DFT results

Hf2NbCN2 (space group No. 107), (100) surface, slab thickness = 9.5 Å by vdW-DF3-opt1 -> work function 3.74 eV
RbPuCl5 (space group No. 15) by r2SCAN+rVV10 -> Pu local moment 3.82 μB
nickel germanate (space group No. 227), (311) surface, terminated by half a plane of Ni over 4 O by r2SCAN+U -> change in distance of the outermost Ni atoms from the slab midplane on relaxation -0.34 Å
bridgmanite (magnesium metasilicate) by DFT-r2SCAN -> elastic stiffness constant C44 177 GPa, elastic stiffness constant C55 150 GPa, elastic stiffness constant C66 204 GPa
NZP-type RbTi2(PO4)3 by r2SCANh -> formation enthalpy -2.82 eV/atom
ThNi2H2 (space group P6/mmm) by DFT-r2SCAN -> elastic stiffness constant C11 186 GPa, elastic stiffness constant C12 151 GPa, elastic stiffness constant C13 97.2 GPa, elastic stiffness constant C33 209 GPa, elastic stiffness constant C44 29.7 GPa
SrGeNb2O8 (space group No. 12), -3% biaxial strain in (001), no Poisson relaxation by DFT-PBEsol -> min. optical phonon freq. at Γ (imag. as negative) 28.25 cm^-1
C8H5F (space group P21) by r2SCAN+rVV10 -> average Bader charge of C 0.02 e, average Bader charge of F -0.70 e
La4Co (space group I41/amd) by DFT-r2SCAN -> partial DOS of La 5d states at EF per eV and La atom 1.14, partial DOS of La 4f states at EF per eV and La atom 0.11, partial DOS of Co 3d states at EF per eV and Co atom 0.32
Sn3MnO (space group No. 221) by PBEsol+SOC -> DOS near EF (about ±0.2 eV) 0.493 states/eV per atom, max. atomic spin moment ms 4.026 μB, maximum absolute site-resolved orbital moment m_orb 0.027 μB
Pt3Ga2Sb (space group No. 63) by DFT-r2SCAN -> per-atom electron population of the occupied Pt(5d) states 9.0, occupied Pt 5d band center relative to the Fermi level -3.85 eV, per-atom electron population of the occupied Ga(4s) states 1.3, occupied Ga 4s band center relative to the Fermi level -6.86 eV, per-atom electron population of the occupied Ga(4p) states 2.0, occupied Ga 4p band center relative to the Fermi level -4.04 eV
CsMnFeO6 (space group No. 149) by PBEsol+DMFT -> largest local d moment surviving at long times in the paramagnet 2.367 μB, maximum instantaneous local moment of a d shell 2.784 μB
CrVF6 (space group No. 148) by r2SCAN+U and HSE06 -> static dielectric constant ε0 5.7
Sr3CaHf4O12 (space group Pm), La on Ca's site, in the growth that favours it most by r2SCAN with HSE06 band edges (remark: further charges may be stable) -> defect formation energy at mid-gap -1.99 eV
BN (space group P63/mmc) by r2SCAN+rVV10 -> layer exfoliation energy 16.7 meV Å⁻², exfoliation energy E_exf 45 meV atom⁻¹, interlayer binding energy for an energetically more favourable stacking 21.7 meV Å⁻², ionization potential of the 2D sheet 6.04 eV
HgMnI2 (space group No. 166) by r2SCAN+U+rVV10 -> effective mass of holes in the a–b plane 1.6 m0, mh* (∥ c) 1.7 m0
indium(III) fluoride (space group No. 167), hole transport by HSE06 + SOC -> 300 K Seebeck coefficient when doped to 1e+18 carriers per cubic centimeter 750 uV/K, 300 K Seebeck coefficient when doped to 1e+19 carriers per cubic centimeter 551 uV/K, 300 K Seebeck coefficient when doped to 1e+20 carriers per cubic centimeter 353 uV/K
Hf2CoAl3 (space group No. 194) by DFT-r2SCAN -> crystal density 8.534 g/cm3, mean distance to the closest neighbouring atom 2.691 Å, a-axis lattice constant 5.200 Å, c lattice constant 8.258 Å, average nearest-neighbor distance at the 6-coordinate Co site 2.550 Å
M'-dysprosium tantalate by DFT-r2SCAN -> elastic stiffness constant C46 -4.5 GPa
BiMgCo3O8 (space group No. 166), calculated at 300 K by r2SCAN+U -> phonon frequency at which cumulative κ_lat reaches 50% of the total 80 cm^-1, phonon frequency at which cumulative κ_lat reaches 90% of the total 229 cm^-1
barium peroxide (space group No. 15), hole transport by r2SCAN + SOC -> 600 K Seebeck coefficient when doped to 1e+18 carriers per cubic centimeter 847 uV/K, 600 K Seebeck coefficient when doped to 1e+19 carriers per cubic centimeter 649 uV/K, 600 K Seebeck coefficient when doped to 1e+20 carriers per cubic centimeter 451 uV/K, 600 K Seebeck coefficient when doped to 1e+21 carriers per cubic centimeter 257 uV/K
BaRh4As2 (space group P42/mnm) by DFT-r2SCAN -> nearest-neighbour bond length d(Rh–As) 2.52 Å, nearest-neighbour bond length d(Ba–As) 3.07 Å
La3Ni3Ga (space group Cmcm) by DFT-r2SCAN -> average Bader charge of La 1.13 e, average Bader charge of Ni -0.94 e, average Bader charge of Ga -0.57 e
V5Mo4Ru (space group No. 123) by DFT-r2SCAN -> per-atom electron population of the occupied V(3d) states 3.8, occupied V 3d band center relative to the Fermi level -1.90 eV, per-atom electron population of the occupied Mo(4d) states 5.4, occupied Mo 4d band center relative to the Fermi level -2.29 eV, per-atom electron population of the occupied Ru(4d) states 7.3, occupied Ru 4d band center relative to the Fermi level -3.26 eV